[PET-MAD-S 1.6 (machine-learned potential)] HfGaAl (P4/nmm): conventional cell volume (6 atoms) = 104.3 Å³, volume per atom = 17.39 Å³